DFT results

Within r²SCAN, Mg3SSe2 in No. 9 is found to have a unit cell volume of 598.0 Å³ and a number of formula units Z of 4.
ZrNbSi2As2 in No. 99 was studied in MS1, where its unit cell volume equals 101.6 Å³ and its number of formula units Z equals 1.
Within PBE, Be(HF2)F in No. 19 is found to have a unit cell volume (Z = 4) of 274.6 Å³.
Within PBE+D3(BJ), cubic LaAlO3 is found to have a unit cell volume of 54.48 Å³ and a number of atoms in the cell of 5.
Sn3GeO8 in No. 115 was studied in rigid-ion Morse (force field), where its unit cell volume equals 149.9 Å³ and its number of atoms in the cell equals 12.
alpha-Hg2MoO4 was studied in r²SCAN+D4, where its unit cell volume equals 453.0 Å³, its number of formula units Z equals 4 and its volume per atom equals 16.18 Å³.
Within r²SCAN, CsK4ClI4 in No. 71 is found to have a unit cell volume of 887.1 Å³ and a number of formula units Z of 2.
Within r²SCAN, PdPtSn2 in No. 164 is found to have a unit cell volume of 80.90 Å³, a number of formula units Z of 1 and a volume per atom of 20.23 Å³.
Within SevenNet-0 (machine-learned potential), Ca2TlGaN2 in No. 99 is found to have a unit cell volume of 107.1 Å³, a number of atoms in the cell of 6 and a volume per atom of 17.85 Å³.
ZrHfSe4 in No. 10 was studied in rev-vdW-DF2, where its unit cell volume equals 149.9 Å³ and its number of formula units Z equals 1.
MnCo in Imma was studied in r²SCAN, where its unit cell volume equals 99.20 Å³ and its number of atoms in the cell equals 8.
Within vdW-DF3-opt1, Zr2PtNi3In2 in No. 115 is found to have a unit cell volume (8 atoms) of 127.5 Å³.
H2TaNbS6 in No. 146 was studied in LDA, where its unit cell volume (hexagonal axes) equals 466.1 Å³, its number of formula units Z equals 3 and its volume per atom equals 15.54 Å³.
Within SevenNet-l3i5 (machine-learned potential), TeO2 in No. 19 is found to have a unit cell volume of 201.1 Å³, a number of atoms in the cell of 12 and a volume per atom of 16.75 Å³.
2H-GaSb was studied in SevenNet-0 (machine-learned potential), where its unit cell volume equals 120.1 Å³ and its number of atoms in the cell equals 4.
Ti2InN in P63/mmc was studied in PBEsol, where its unit cell volume (Z = 2) equals 112.2 Å³.
Mo3Pd in No. 221 was studied in PBEsol, where its unit cell volume equals 60.03 Å³ and its number of atoms in the cell equals 4.
Within r²SCAN+rVV10, Ge2SSe3 in No. 12 is found to have a unit cell volume of 535.5 Å³, a number of formula units Z of 4 and a volume per atom of 22.31 Å³.
Sc2NiIn in No. 123 was studied in MS0, where its unit cell volume equals 76.00 Å³ and its number of formula units Z equals 1.
Hf4CN3 in No. 47 was studied in PBE, where its unit cell volume (8 atoms) equals 95.10 Å³ and its volume per atom equals 11.89 Å³.
Within r²SCAN, AgH2F3 in No. 15 is found to have a unit cell volume of 244.6 Å³ and a number of formula units Z of 4.
MgZnS2 in No. 122 was studied in r²SCAN, where its unit cell volume (16 atoms) equals 337.6 Å³.
Within PBEsol, Ti2TaRu3 in Cmmm is found to have a unit cell volume of 349.9 Å³, a number of formula units Z of 4 and a volume per atom of 14.58 Å³.
BiAl(AsO3)(BO3) in P21 was studied in r²SCAN, where its unit cell volume equals 284.8 Å³, its number of formula units Z equals 2 and its volume per atom equals 14.24 Å³.
AgCuS6 in C2/m was studied in rev-vdW-DF2, where its unit cell volume equals 335.4 Å³ and its number of formula units Z equals 2.
Cs2OsO2Cl4 in No. 139 was studied in MACE-MPA-0 (machine-learned potential), where its unit cell volume equals 577.8 Å³ and its number of formula units Z equals 2.
Within MACE-MPA-0 (machine-learned potential), γ′-Ni3Al in No. 221 is found to have a unit cell volume (Z = 1) of 45.17 Å³ and a volume per atom of 11.29 Å³.
Ni3Pd11Sb2 in No. 12 was studied in r²SCAN, where its unit cell volume (Z = 4) equals 942.7 Å³.
Within r²SCAN, PtLi4 in No. 229 is found to have a unit cell volume (Z = 2) of 192.1 Å³.
Within r²SCAN, HfNi14Ga in No. 123 is found to have a unit cell volume of 179.5 Å³ and a number of formula units Z of 1.
Within LDA, MgBi2SnO6 in No. 146 is found to have a unit cell volume (hexagonal axes, Z = 3) of 384.8 Å³ and a volume per atom of 12.83 Å³.
Within PBE, Hf3ZrCN3 in No. 25 is found to have a unit cell volume (Z = 1) of 95.93 Å³ and a volume per atom of 11.99 Å³.